Calculated properties

According to MACE-MPA-0 (machine-learned potential), Zr2RuSi2 (Immm, orthorhombic) has a lowest optical phonon at the zone centre (negative if imaginary) of 122.9 cm⁻¹.

At the PBEsol level, WRu3Si4 (R3, rhombohedral) shows a lowest optical phonon at the zone centre (negative if imaginary) of 138.3 cm⁻¹.